{"formula": "Zn2Sc6CN", "sg": "Fm-3m", "xc": "r²SCAN", "Sc-3d N(E_F) per eV per Sc atom": 1.06, "Zn-3d N(E_F) per eV per Zn atom": 0.012, "C-2p N(E_F) per eV per C atom": 0.030, "N-2p N(E_F) per eV per N atom": 0.016}
{"formula": "La5As2O10Br", "sg": "C2/m", "xc": "r²SCAN", "mean Bader atomic volume of lanthanum [Å³]": 19.1, "mean Bader atomic volume of arsenic [Å³]": 15.4, "mean Bader atomic volume of oxygen [Å³]": 14.7, "mean Bader atomic volume of bromine [Å³]": 33.2}
{"formula": "ordered RhSn0.25Ge0.75", "sg": "Pm", "xc": "r²SCAN", "per-atom electron population of the occupied Rh(4d) states": 8.4, "centroid of the occupied Rh 4d PDOS (E_F = 0) [eV]": -2.59, "per-atom electron population of the occupied Sn(5s) states": 1.3, "centroid of the occupied Sn 5s PDOS (E_F = 0) [eV]": -7.74, "per-atom electron population of the occupied Sn(5p) states": 2.4, "centroid of the occupied Sn 5p PDOS (E_F = 0) [eV]": -3.51}
{"formula": "Ta2V3Mo3", "sg": "Immm", "xc": "r²SCAN", "mean atomic volume [A^3/atom]": 15}
{"formula": "TiAgO2", "sg": "Cmc2_1", "xc": "r2SCAN+U", "total magnetic moment per atom [μB/atom]": 0.0}
{"formula": "ordered CaTe0.2Se0.8", "sg": "I4/m", "xc": "r2SCAN+rVV10 shifted to the HSE06 gap", "energy at which direct absorption first reaches 1 per micrometre [eV]": 3.57, "calculated absorption onset relative to the band gap [eV]": 0.80, "energy at which direct absorption first reaches 10 per micrometre [eV]": 3.91, "α at 589 nm (direct transitions only) [per μm]": 0.00, "theoretical maximum power conversion efficiency of a 0.5 μm thick solar cell from direct absorption [%]": 1.1}
{"formula": "ZrAl3-type Pd3Tl", "sg": "I4/mmm", "xc": "r2SCAN + SOC", "remark": "The undoped crystal's own electrons and holes change the coefficient by 10 μV/K or more up to 10²¹ per cm³ at 300 K, up to 10²¹ at 600 K and up to 10²¹ at 900 K, and the second set's often at heavier doping and lower temperature too. Those values, of which some even have their sign reversed, hang on the overlap, and on giving electrons and holes the same relaxation time", "undoped thermopower at room temperature with ∇T along a [μV K⁻¹]": 2, "undoped thermopower at 600 K with ∇T along a [μV K⁻¹]": 0, "undoped thermopower at 900 K with ∇T along a [μV K⁻¹]": -9, "intrinsic c-axis thermopower at room temperature [μV K⁻¹]": 15, "intrinsic c-axis thermopower at 600 K [μV K⁻¹]": 10, "intrinsic c-axis thermopower at 900 K [μV K⁻¹]": -21}
{"formula": "ZnTe", "sg": "F-43m", "case": "+4.5% shear strain between [001] and [110]", "xc": "r²SCAN", "calculated minimum vertical band gap [eV]": 1.629, "measured": "unstrained ZnTe (zinc blende, F-43m): band gap 2.25 eV"}
{"formula": "C18H48GeSi3Sn", "sg": "R3", "xc": "r2SCAN+rVV10", "splitting of the top two valence bands [eV]": 0.00}
{"formula": "C8H6BrIN2O3", "sg": "P-1", "xc": "r2SCAN+rVV10", "elastic constant C44 [GPa]": 4.1, "elastic constant C55 [GPa]": 5.8, "elastic constant C66 [GPa]": 18.4, "elastic constant C14 [GPa]": -1.9, "elastic constant C15 [GPa]": 1.8, "elastic constant C16 [GPa]": -10.3}
{"formula": "calcium dialuminate (CaAl4O7)", "sg": "C2/c", "case": "O-site vacancy, 4e site (0, 0.47, 0.25)", "xc": "r2SCAN with HSE06 band edges", "remark": "further charges may be stable", "(2+/0) transition level above the valence band [eV]": 3.30, "(2+/0) transition level below the conduction band [eV]": 2.53}
{"formula": "molybdenum trioxide (MoO3)", "sg": "P6_3/m", "xc": "r²SCAN", "bulk modulus K [GPa]": 41}
{"formula": "Ir7Ru", "sg": "Fm-3m", "xc": "vdW-DF3-opt1", "mean atomic volume [A^3/atom]": 14}
{"formula": "NH4BAsO4F", "sg": "Cc", "xc": "r2SCAN+rVV10", "calculated minimum direct band gap [eV]": 5.49}
{"formula": "AuCo2Hf", "sg": "P4/mmm", "xc": "LDA", "DOS near E_F (about ±0.4 eV) [states/eV per atom]": 0.848, "spin polarization P close to the Fermi level [%]": -47.81, "maximum local spin moment [μB]": 0.486}
{"formula": "Pb2CaO2Cl2", "sg": "C2/m", "case": "2D slab, N = 2 layers", "xc": "r2SCAN+rVV10", "energy of cleavage [J m-2]": 0.3}
{"formula": "Sn2AgSc", "sg": "P4/mmm", "xc": "r²SCAN", "heat of formation [eV/atom]": -0.3}
{"formula": "SnVTa2", "sg": "Ama2", "xc": "r²SCAN", "density of states at the Fermi level with spin-orbit coupling [per eV per atom]": 0.95}
{"formula": "CaMoB4", "sg": "P6/mmm", "xc": "r²SCAN", "real part of the dielectric function at 633 nm": 1.8, "imaginary part of the dielectric function at 633 nm": 13}
{"formula": "Zr7N8", "sg": "P-1", "xc": "r²SCAN", "elastic constant C44 [GPa]": 151, "elastic constant C55 [GPa]": 161, "elastic constant C66 [GPa]": 152, "elastic constant C14 [GPa]": 1.9, "elastic constant C15 [GPa]": -16.2, "elastic constant C16 [GPa]": -10.6}
{"formula": "VBa2N3", "sg": "Cmce", "xc": "r²SCAN", "m_h* (∥ a) [m₀]": 1.4, "m_h* (∥ c) [m₀]": 2.1, "hole mass along the b-axis [m₀]": 2.2}
{"formula": "Ni2K3AsO6", "sg": "C2/m", "xc": "r2SCAN+U", "total magnetic moment per atom [μB/atom]": 0.0}
{"formula": "LiPaO3", "sg": "Pnma", "xc": "HSE", "calculated minimum direct band gap [eV]": 4.40, "calculated fundamental gap including spin–orbit effects [eV]": 4.21, "calculated lowest direct bandgap including spin-orbit interaction [eV]": 4.21}
{"formula": "TiTaSi2C4", "sg": "P3m1", "xc": "GGA-PBEsol", "lowest zone-center optical phonon frequency (negative if imaginary) [cm-1]": 71.32}
{"formula": "PtNbTa", "sg": "Fmm2", "xc": "r²SCAN", "mean Bader atomic volume of tantalum [Å³]": 16.1, "mean Bader atomic volume of niobium [Å³]": 15.4, "mean Bader atomic volume of platinum [Å³]": 19.1}
{"formula": "NiCa2C2", "sg": "C2/c", "xc": "r²SCAN", "imaginary dielectric function ε_2 (interband only) at 0.5 eV": 26, "imaginary dielectric function ε_2 (interband only) at 0.75 eV": 13, "imaginary dielectric function ε_2 (interband only) at 1 eV": 6.7, "imaginary dielectric function ε_2 (interband only) at 1.25 eV": 4.9, "imaginary dielectric function ε_2 (interband only) at 1.5 eV": 2.9, "imaginary dielectric function ε_2 (interband only) at 2 eV": 3.7}
{"formula": "HfB2O5", "sg": "P21/c", "xc": "GGA-PBEsol", "heat of formation [eV/atom]": -2.9}
{"formula": "Al3Pd2Sr", "sg": "Cmcm", "xc": "r²SCAN", "electric field gradient (EFG) V_zz at strontium nuclei [×10²¹ V/m²]": -4.25, "EFG asymmetry (Sr)": 0.33, "absolute value of eQV_zz/h at the strontium nucleus [MHz]": 31.4, "highest nuclear quadrupole resonance frequency of strontium [MHz]": 5.18, "electric field gradient (EFG) V_zz at palladium nuclei [×10²¹ V/m²]": -6.30, "EFG asymmetry (Pd)": 0.34}
{"formula": "ordered Mg0.75Zn0.25Sb", "sg": "P2_1", "case": "temperature: 300, bands: hse06, carriers: electrons, doping: 19", "xc": "strained cells' stresses (r2SCAN+rVV10)", "longitudinal modulus used as AMSET input [GPa]": 73}
{"formula": "cubic NbBaO3", "xc": "PBEsol+DMFT at 600 K, paramagnetic", "m*/m_band (DMFT)": 1.26, "DMFT Sommerfeld coefficient per mole of formula units [mJ/(mol K²)]": 4.5, "largest single-axis instantaneous local moment from dynamical mean-field theory [μB]": 1.49, "DMFT long-time local moment along one axis in the paramagnetic state, maximum over sites [μB]": 0.19, "E_g (DMFT, paramagnetic) [eV]": 0.0}
{"formula": "ordered Cs1.5Rb0.5ZnCl4", "sg": "P-3m1", "xc": "r2SCAN + SOC", "spin-splitting energy ΔE (VB) [meV]": 0.00, "valence-band spin-splitting coefficient α [eV Å]": 0.00, "SOC-induced conduction-band spin splitting [meV]": 0.00, "k-linear conduction-band spin-splitting coefficient [eV Å]": 0.00}
{"formula": "phenakite (beryllium silicate)", "xc": "r2SCAN+rVV10", "shear modulus [GPa]": 103, "Young's modulus (Y) [GPa]": 263, "measured": "shear modulus 98.9 GPa (phenacite, single crystal, 298 K, isotropic average)"}